Computed values

Task: estimate the r2SCAN result for SnMnAg₂S₄ [I4̄2m].
Answer: vib. entropy (50 K) 58.4 J/(mol K), vib. entropy (100 K) 124.8 J/(mol K), vib. entropy (200 K) 226.4 J/(mol K), vib. entropy (298 K) 297.6 J/(mol K), vib. entropy (600 K) 431.2 J/(mol K) and vib. entropy (1000 K) 532.0 J/(mol K)

Q: What does r2SCAN+U give for VTi₂AlO₆ [P1]?
A: The vib. entropy (50 K) is 3 J/(mol K), the vib. entropy (100 K) is 22 J/(mol K), the vib. entropy (200 K) is 85 J/(mol K), the vib. entropy (298 K) is 149 J/(mol K), the vib. entropy (600 K) is 296 J/(mol K) and the vib. entropy (1000 K) is 417 J/(mol K).

Task: estimate the r2SCAN result for AlGa₂Ag₃Se₆ [I4̄].
Answer: vib. entropy (50 K) 91 J/(mol K), vib. entropy (100 K) 204 J/(mol K), vib. entropy (200 K) 370 J/(mol K), vib. entropy (298 K) 479 J/(mol K), vib. entropy (600 K) 683 J/(mol K) and vib. entropy (1000 K) 834 J/(mol K)

Task: estimate the r2SCAN+U result for Li8CoO6 [P63cm].
Answer: vib. entropy (50 K) 4 J/(mol K), vib. entropy (100 K) 30 J/(mol K), vib. entropy (200 K) 118 J/(mol K), vib. entropy (298 K) 212 J/(mol K), vib. entropy (600 K) 429 J/(mol K) and vib. entropy (1000 K) 609 J/(mol K)

Q: What does r2SCAN give for AlGa₃P₄ [I4̄2m]?
A: The vib. entropy (50 K) is 13.6 J/(mol K), the vib. entropy (100 K) is 51.2 J/(mol K), the vib. entropy (200 K) is 130.4 J/(mol K), the vib. entropy (298 K) is 193.6 J/(mol K), the vib. entropy (600 K) is 321.6 J/(mol K) and the vib. entropy (1000 K) is 421.6 J/(mol K).

Q: What does r2SCAN give for L12 Ru₃Nb?
A: The vib. entropy (50 K) is 9.6 J/(mol K), the vib. entropy (100 K) is 42.4 J/(mol K), the vib. entropy (200 K) is 98.0 J/(mol K), the vib. entropy (298 K) is 135.2 J/(mol K), the vib. entropy (600 K) is 203.2 J/(mol K) and the vib. entropy (1000 K) is 253.6 J/(mol K).

Q: What does r2SCAN+rVV10 give for indium monosulfide (InS) [C2/m]?
A: The vib. entropy (50 K) is 10.8 J/(mol K), the vib. entropy (100 K) is 26.6 J/(mol K), the vib. entropy (200 K) is 52.4 J/(mol K), the vib. entropy (298 K) is 70.2 J/(mol K), the vib. entropy (600 K) is 103.8 J/(mol K) and the vib. entropy (1000 K) is 129.0 J/(mol K).
As measured, InS (Pnnm) has a standard entropy of 67 J/(mol K) (298.15 K).

Q: What does r2SCAN+rVV10 give for Mo₃WTe₂Se₆ [P3m1]?
A: The vib. entropy (50 K) is 32 J/(mol K), the vib. entropy (100 K) is 114 J/(mol K), the vib. entropy (200 K) is 264 J/(mol K), the vib. entropy (298 K) is 371 J/(mol K), the vib. entropy (600 K) is 571 J/(mol K) and the vib. entropy (1000 K) is 722 J/(mol K).

Task: estimate the r2SCAN result for YPd2Sn [Fm-3m].
Answer: vib. entropy (50 K) 37.6 J/(mol K), vib. entropy (100 K) 85.6 J/(mol K), vib. entropy (200 K) 147.6 J/(mol K), vib. entropy (298 K) 186.0 J/(mol K), vib. entropy (600 K) 254.8 J/(mol K) and vib. entropy (1000 K) 305.6 J/(mol K)

Q: What does r2SCAN give for AlInO₃ [P6₃/mmc]?
A: The vib. entropy (50 K) is 3.5 J/(mol K), the vib. entropy (100 K) is 15.0 J/(mol K), the vib. entropy (200 K) is 46.5 J/(mol K), the vib. entropy (298 K) is 77.5 J/(mol K), the vib. entropy (600 K) is 150.0 J/(mol K) and the vib. entropy (1000 K) is 210.0 J/(mol K).

Q: What does r2SCAN give for MgSiAsP [Cc]?
A: The vib. entropy (50 K) is 8.0 J/(mol K), the vib. entropy (100 K) is 28.0 J/(mol K), the vib. entropy (200 K) is 68.0 J/(mol K), the vib. entropy (298 K) is 100.0 J/(mol K), the vib. entropy (600 K) is 164.0 J/(mol K) and the vib. entropy (1000 K) is 213.6 J/(mol K).

Task: estimate the r2SCAN result for zinc azide (Zn(N3)2) [C2].
Answer: vib. entropy (50 K) 21.0 J/(mol K), vib. entropy (100 K) 55.3 J/(mol K), vib. entropy (200 K) 110.6 J/(mol K), vib. entropy (298 K) 153.3 J/(mol K), vib. entropy (600 K) 243.6 J/(mol K) and vib. entropy (1000 K) 320.6 J/(mol K)